Ga3Mn in P4_2/mnm by r2SCAN meta-GGA => cell volume V 265.4 Å³, number of atoms in the cell 16
MnO6Pr2Ti in Fm-3m by PET-OMat-S (machine-learned potential) (remark: not the ground state) => cell volume V (40 atoms) 502.8 Å³